C13H8Br3CuN2O in No. 7 by r²SCAN+rVV10 shifted to the HSE06 gap -> computed blueshift of the absorption onset from the bandgap 0.01 eV, photon energy hν at the 10 per micron onset of direct absorption 3.54 eV, α at 589 nm (direct transitions only) 0.00 per μm, ideal solar cell efficiency for a 0.5 μm thick absorber with direct absorption only 9.4 %